Q: What does mBEEF give for intermetallic Mo2IrCo5 (Amm2) (remark: other calculations of this phase find no net moment)?
A: The total magnetic moment per formula unit is 3.8 μB.

Task: estimate the r2SCAN+rVV10 result for cesium copper gold sulfide (CsCuAu2S2) (P-31m).
Answer: magnetic moment 0.00 μB per formula unit

Q: What does r2SCAN+rVV10 give for CuCoO2(OH)2 (Pm)?
A: The total magnetic moment per formula unit is 0.00 μB.

Task: estimate the r2SCAN+rVV10 result for anti-Th3P4-type La4Bi3.
Answer: net magnetisation 2.6 μB per formula unit